Computed values

Calculations on Cs2GeP2O7 (space group Pba2) with r²SCAN yield a total magnetic moment of 0.00 μB/formula unit.